DFT results

crystal & space group & method & result \\
\hline
galena (PbS) & Fm-3m & LDA & unit-cell volume (8 atoms) 196.0 Å³ \\
Ga$_{3}$NPAs & P3m1 & PBE & volume of the conventional unit cell 113.1 Å³; number of atoms in the cell 6; volume per atom 18.85 Å³ \\
NbAuGa & P-6m2 & OFR2 & cell volume (Z = 1) 49.21 Å³; volume per atom 16.40 Å³ \\
ordered Ge$_{0.9}$Sn$_{0.1}$ & I-4 & PET-MAD-S 1.6 (machine-learned potential) & unit cell volume 482.7 Å³; number of atoms in the cell 20 \\
Ta$_{4}$Nb$_{2}$In$_{3}$C$_{3}$ & C2/c & r²SCAN & unit cell volume 749.8 Å³; number of formula units Z 4 \\
Ca$_{2}$Pd$_{2}$Bi & Immm & r²SCAN & cell volume (10 atoms) 234.7 Å³ \\
ReIr$_{8}$ & I4/mmm & r²SCAN & unit cell volume (Z = 2) 256.2 Å³ \\
full-Heusler Co$_{2}$FeIn & - & r²SCAN & volume of the conventional unit cell 209.8 Å³; number of atoms in the cell 16 \\